First-principles data

Crystal  Space group  Case  Method  Remark  Result  measured
NiSc2Mg  P4/mmm  -  DFT-PBEsol  without LO-TO splitting  top zone-centre optical mode 241 cm-1  -
spinel V2CuS4  -  V(2p) photoemission peak, reference: vanadium, in space group 229  DFT (r2SCAN)  -  EB referred to the Fermi level 514.01 eV; core-level ΔEb 1.91 eV; initial-state shift 0.80 eV; final-state relaxation component of ΔBE 1.11 eV  -
ordered Hg0.2Zn0.8S0.4Se0.6  R3m  -  MACE-MPA-0 (machine-learned potential)  -  lowest optical-branch frequency at the BZ center (negative for an imaginary mode) 25.78 cm-1  -
InSbS  C2/m  Sb vacancy  r²SCAN+rVV10 with HSE06 band edges  -  number of singly occupied orbitals in the 0 charge state 1; number of singly occupied orbitals in the -1 charge state 0.00; number of singly occupied orbitals in the -3 charge state 0.00  -
AlGa2N3  Imm2  -  full matrix elements in PBEsol, on HSE06's bands  -  mobility of holes computed using the full matrix elements 47 cm2/V·s  -
Sc0.9Ca0.1O1.45 gate dielectric on 4H-SiC  -  -  r²SCAN with hybrid band edges  a learned potential made the glass  valence band offset (barrier for holes from the semiconductor into the insulator) 2.318 eV  -
Y2Ge2VN5  P21  NSP calculation  DFT (r2SCAN)  -  D_calc 5.14 g/cm³; cohesive energy Ec 5.48 eV atom⁻¹  -
Eu2PBr  R-3m  (10-10) slab, 3.6 Å slab  DFT-PBEsol  -  surface energy γ 0.88 J m⁻²  -
HfCu2SSe2  C2/m  -  OFR2  -  mean atomic volume 19.6 Å3/atom  -
Al2SiS  I-42d  -  DFT (r2SCAN)  -  frequency of the most intense IR-active phonon 409 cm-1; band strength A of the most intense IR absorption 431 km/mol; total infrared absorption intensity 2021 km/mol; max. polar LO freq. 501 cm-1  -
Ca4BiPO  I4/mmm  random solid solution  r²SCAN+rVV10  -  mixing enthalpy 20.5 meV per atom; Ω (regular solution model) 0.287 eV per shared site; D_calc 4.15 g/cm³; relative volume deviation from Vegard's law 0.4 %  -
LaYGaAl  Amm2  -  DFT (r2SCAN)  -  imaginary dielectric function ε2 (interband only) at 3 eV 12; imaginary dielectric function ε2 (interband only) at 5 eV 11  -
ScMgGa  P63/mmc  -  DFT (r2SCAN)  -  R(450 nm) 40 %; R(550 nm) 46 %; R(633 nm) 54 %; R(650 nm) 55 %  -
amorphous SiC (atomic ratio Si:C = 86:14, ρ = 2.431 g/cm³)  -  -  r²SCAN+rVV10  a learned potential made the glass  hydrostatic pressure -1.5 GPa  -
Zn4PtPd5  P4/mmm  -  DFT (r2SCAN)  -  density of states at the Fermi level 0.30 per eV per atom  -
C30H28CuN8O6S2  P-1  (0 1 0) slab, terminated by H (out of H2N) over C, HN (out of H2N), C, C, H, C, C, HO2, C, H, N, C, N, C2H3O, C, C2H2, C, H, H, 2 H and 2 C, from the bulk band edges  hybrid DFT (HSE06)  -  surface ionization energy 7.33 eV  -
ZrGeSeS3  Cmc21  -  r²SCAN+rVV10 shifted to the HSE06 gap  -  static refractive index n(0) 2.87; high-frequency dielectric constant ε∞ 8.24; refractive index at a wavelength of 589 nm 3.39; optical birefringence (λ → ∞) 0.319; birefringence at a wavelength of 589 nm 0.875; optical absorption edge at 1 μm⁻¹ (direct transitions only) 1.56 eV  -
PuSb3  C2/m  -  DFT (r2SCAN)  with spin-orbit coupling  E_hull (compound itself excluded from the hull) 116 meV per atom  -
CoNbGe  Pnma  -  DFT (r2SCAN)  -  theoretical band gap 0.00 eV  -
molybdenite (molybdenum disulfide)  P63/mmc  F-vacancy pair (F_S–V_S)  DFT (r2SCAN)  F_S–v_S(+1) has its parts in two layers  transition level ε(+1/0) measured from the VBM 0.15 eV  -
Fe4Sc3Ge4  Immm  -  DFT (r2SCAN)  -  theoretical band gap 0.00 eV  -
VLuN2  R-3m  -  PBEsol+DMFT at 600 K, paramagnetic  -  DMFT mass renormalization 2.07; Sommerfeld parameter γ per f.u. in dynamical mean-field theory (DMFT) 11.0 mJ/(mol K²); max. local √⟨m_z²⟩ (DMFT) 1.90 Bohr magnetons; largest long-lived local moment along one axis in paramagnetic DMFT 0.87 Bohr magnetons; charge gap of the paramagnetic DMFT solution 0.0 eV  -
C6H14F4N2O2Zr  P-1  -  r²SCAN+rVV10 shifted to the HSE06 gap  -  index of refraction at 57° to the b-axis for a wavelength of 589 nm 1.58; n (λ = 589 nm, E at 31° to c) 1.61; index of refraction at 43° to the b-axis for a wavelength of 589 nm 1.65  -
Zr5CN4  Cmcm  Cu as a dilute alloying solute  DFT (r2SCAN)  -  E_sol(Cu) 1.95 eV; heat of solution of copper at its solubility limit 2.06 eV; misfit volume of Cu 8.9 Å^3; change in heat of solution ΔH_sol on going from the elemental reference to saturation 0.11 eV  -
NS2  P42nm  -  TASK  -  theoretical band gap 1.80 eV  -
ScPd5Si  P4/mmm  -  DFT (r2SCAN)  -  bare Drude plasma energy 3.84 eV; minimum unscreened ħω_p over polarizations 3.54 eV; onset of interband transitions 0.53 eV; solar absorptance of an opaque sample 45 %; visible light transmittance of a 10 nm film 13 %; hyperbolic window width 0.00 eV  -
YAgO2  R-3m  -  hybrid DFT (HSE06)  -  theoretical Eg^dir 4.36 eV; D_calc 5.75 g/cm³; E_hull (compound itself excluded from the hull) -20 meV per atom  -
Sr5As3H  P63/mcm  (10-11) slab, terminated by a half layer of Sr2H over As, from the bulk band edges  r²SCAN+rVV10  -  E_vac − E_CBM 1.91 eV  -
GaAg2BaGe  P4/nmm  (1 0 0) slab, 4.5 Å slab  DFT (LDA)  -  theoretical band gap 0.00 eV  -
C9H10ClN3O  P-1  -  r²SCAN+rVV10  -  mh* (4° from a) 3.1 m_0; hole effective mass at 14° from the normal to the ac plane 15 m_0; hole effective mass mh* at 18° from the (001) normal 31 m_0  -
silicon (Si)  C2/m  +1.2% (010) biaxial strain  rSCAN  -  theoretical band gap 0.53 eV  unstrained Si (diamond, Fd-3m): band gap 1.11 eV (298 K)
ScRh3  P63/mmc  -  DFT (r2SCAN)  -  bare Drude plasma energy 5.09 eV; minimum unscreened ħω_p over polarizations 5.01 eV; lowest plasmon frequency 10.16 eV; −ε1/ε2 at 633 nm 0.15; solar absorptance of an opaque sample 35 %; visible light transmittance of a 10 nm film 16 %  -